- AlPtZn₂ [P6₃/mmc, #194]: optB86b-vdW unit cell volume 125.2 Å³, number of formula units Z 2
- Ir₂O₈RuTa [Cmm2, #35]: PET-OMat-S (machine-learned potential) unit cell volume 269.9 Å³, number of formula units Z 2, volume per atom 11.24 Å³